First-principles data

formula; space group; system; theory; result
rhombohedral C60 polymer (carbon); -; Al on a lattice site (Al_C); the study of a defect (r2SCAN+rVV10, along one configuration coordinate); defect luminescence FWHM at 300 K 0.15 eV
CuGaTeSe; I2_12_12_1; Fe replacing Cu (Fe_Cu); the study of a defect (r2SCAN+rVV10, along one configuration coordinate); defect luminescence FWHM at 300 K 0.16 eV
β-trisilicon tetranitride; P6_3/m; In replacing Si (In_Si); the study of a defect (r2SCAN, along one configuration coordinate); "defect luminescence FWHM at 300 K 0.64 eV; Huang-Rhys factor of the defect 8.8"
Mg4TeSe2S; P-4m2; Si replacing Te (Si_Te); the study of a defect (r2SCAN+rVV10, along one configuration coordinate); "defect luminescence FWHM at 300 K 0.63 eV; Huang-Rhys factor of the defect 68.9"
defect spinel Zn2Ti3O8; -; In replacing Ti (In_Ti); the study of a defect (r2SCAN, along one configuration coordinate); "defect luminescence FWHM at 300 K 0.64 eV; Huang-Rhys factor of the defect 21.5"
Cd4ZnS5; R3m; Na replacing Cd (Na_Cd); the study of a defect (r2SCAN, along one configuration coordinate); "defect luminescence FWHM at 300 K 0.27 eV; Huang-Rhys factor of the defect 9.6"